Simulation summary

orthorhombic TeO₂ [Ima2], electrons in the conduction band
functional: r2SCAN + spin-orbit coupling
Seebeck coefficient at 900 K and a carrier concentration of 1e+18 cm⁻³: -716 μV/K
Seebeck coefficient at 900 K and a carrier concentration of 1e+19 cm⁻³: -518 μV/K
Seebeck coefficient at 900 K and a carrier concentration of 1e+20 cm⁻³: -322 μV/K
Seebeck coefficient at 900 K and a carrier concentration of 1e+21 cm⁻³: -143 μV/K

rhombohedral NpLiNa₂I₆ [R3]
functional: r2SCAN+rVV10
site-resolved magnetic moment (Np): 3.85 Bohr magnetons